Computed values

When TcCuF6 (R-3) is calculated with WC, the unit cell volume (hexagonal axes) is 296.2 Å³, the number of atoms in the cell is 24 and the volume per atom is 12.34 Å³.
When SrMoO4 (strontium molybdate) (I41/amd) is calculated with r²SCAN, the conventional cell volume (Z = 4) is 403.8 Å³.
We ran r²SCAN on CsLiMgS2 (I-4m2) and found that its unit cell volume is 249.0 Å³ and its number of formula units Z is 2.
We ran r²SCAN on Rb2SnO2 (P21/m) and found that its cell volume is 257.7 Å³ and its number of atoms in the cell is 10.